Computed values

formula, space group, theory, remark, result
C₁₂H₁₀MgO₅S, C2/c, HSE06, -, calculated least direct gap 4.28 eV; calculated band gap with spin-orbit coupling 4.18 eV
Cs₂CaBr₃Cl, Immm, HSE06, -, calculated least direct gap 5.88 eV; calculated band gap with spin-orbit coupling 5.73 eV
Si3F10, P1, HSE06, -, calculated least direct gap 3.13 eV; density 1.79 g/cm³; energy above competing phases 48 meV/atom
Sr₃Ga₂P₄, C2/c, HSE06, -, calculated least direct gap 1.87 eV; calculated band gap with spin-orbit coupling 1.78 eV
RbPuTeCl₂, Cmcm, HSE06, -, calculated least direct gap 1.18 eV
PbAs2Te4, C2/m, HSE06, -, calculated least direct gap 1.13 eV
CsNa₂Cl₃·2H₂O, C2/c, HSE06, -, calculated least direct gap 6.30 eV; calculated band gap with spin-orbit coupling 6.29 eV
La2OS2, P21/c, HSE06, -, calculated least direct gap 3.42 eV; calculated band gap with spin-orbit coupling 3.33 eV
VPS4, C2/m, HSE06, -, calculated least direct gap 1.94 eV
NdGdCu₂O₂S₂, P4mm, HSE06, 4f levels left out, calculated least direct gap 2.80 eV
SrCa₂MoN₄, Pbca, HSE06, -, calculated least direct gap 3.45 eV; calculated band gap with spin-orbit coupling 3.44 eV
Cs₃PmTm₂Te₆, C2/m, HSE06, 4f levels left out, calculated least direct gap 2.53 eV; calculated band gap with spin-orbit coupling 1.59 eV; calculated least direct gap with spin-orbit coupling 2.40 eV